DFT results

r2SCAN gives FeSiV (Pnma) a hull distance of 18 meV/atom, a cohesive energy of 5.09 eV per atom, a density of states at the Fermi energy of 0.52 per eV per atom, an unrenormalised electronic heat capacity coefficient of 3.66 mJ/(mol K²) and a mass density of 6.03 g/cm^3.